First-principles data

Task: estimate the r²SCAN result for BaGa2O4 (Cmc2_1, orthorhombic).
Answer: elastic constant C11 111 GPa, elastic constant C12 51.2 GPa, elastic constant C13 37.0 GPa, elastic constant C22 161 GPa, elastic constant C23 77.4 GPa and elastic constant C33 140 GPa

Task: estimate the HISS result for Ba3Cu3Si2 (R-3m, rhombohedral).
Answer: DOS near E_F (about ±0.4 eV) 0.343 states/eV per atom

Q: What does r2SCAN shifted to the HSE06 gap give for LiPr(SO4)2 (P2_1/c, monoclinic) (remark: 4f levels left out)?
A: The direct-transition absorption onset at α = 1 × 10⁴ cm⁻¹ is 7.35 eV, the calculated energy difference ΔE (absorption onset minus band gap) is 0.16 eV, the direct-transition absorption onset at α = 10 × 10⁴ cm⁻¹ is 7.86 eV, the absorption coefficient at 589 nm from direct transitions is 0.00 per μm and the ideal solar conversion efficiency of a 0.5 micron thick PV cell without phonon-assisted absorption is 0.0 %.

Task: estimate the PBEsol result for In5As4Sb (R3m, rhombohedral).
Answer: calculated electronic band gap 0.00 eV

Q: What does r2SCAN+rVV10 give for Ti2Ge (P-62m, hexagonal)?
A: The ρλ product is 21.0 10⁻¹⁶ Ω m², the ρλ along the best axis is 9.2 10⁻¹⁶ Ω m², the ρ × λ (worst-case axis) is 58.5 10⁻¹⁶ Ω m² and the spin polarization of the current (negative for minority spin) is 0.00 %.

Q: What does r2SCAN+rVV10 give for a (111) slab of Cs5RbPtTe2 (Pm, monoclinic)?
A: The specific surface energy is 0.29 J/m².

Q: What does r²SCAN give for Pt3O4 (Pm-3n, cubic)?
A: The 5d-projected local density of states at the Fermi level per eV per platinum atom is 0.74 and the 2p-projected local density of states at the Fermi level per eV per oxygen atom is 0.44.

Q: What does r2SCAN+SOC give for BaRu2SiP (I4mm, tetragonal) (-3% uniaxial strain along [001], other dimensions held)?
A: The calculated electronic band gap is 0.00 eV.

Q: What does r²SCAN give for a (010) slab of CrVON (Pmm2, orthorhombic)?
A: The specific surface energy is 1.39 J/m².

Q: What does r2SCAN+rVV10 give for K2La2PaS6 (C2/m)?
A: The avg. Bader vol. (K) is 22.2 Å³, the avg. Bader vol. (La) is 21.5 Å³, the avg. Bader vol. (Pa) is 20.4 Å³ and the avg. Bader vol. (S) is 36.2 Å³.

Task: estimate the r²SCAN result for Pt2Ag4Au3 (C2/m).
Answer: Fermi-level density of states g(E_F) in the presence of SOC 0.34 per eV per atom

Q: What does HSE06 give for CsNa2Cu2Cl6 (P-1, triclinic)?
A: The max abs(m) in Cu atomic spheres is 0.37 μB.

Q: What does r²SCAN give for HfIrPdZn (I-4m2, tetragonal)?
A: The C_abs/V of a small sphere in water (400–700 nm) is 15 μm²/μm³ and the C_abs/V of a small sphere in water (700–1350 nm) is 4.2 μm²/μm³.

Task: estimate the LDA result for SrIn2I4 (C2/m, monoclinic).
Answer: electron effective mass m* 0.38 m_0

Task: estimate the r²SCAN result for Sc3CoBi (P2_1/m, monoclinic).
Answer: EFG tensor eigenvalue V_zz for Co -6.43 ×10²¹ V/m², Co quadrupolar asymmetry parameter η_Q 0.65, magnitude of e²qQ/h at the Co site 65.3 MHz, highest NQR transition frequency for Co 13.4 MHz, EFG tensor eigenvalue V_zz for Bi 14.3 ×10²¹ V/m² and Bi quadrupolar asymmetry parameter η_Q 1

Task: estimate the HSE03 result for a (100) slab of RbNbAsO5Cl (P4/nmm, tetragonal) (13.4 Å film).
Answer: surface EA 3.76 eV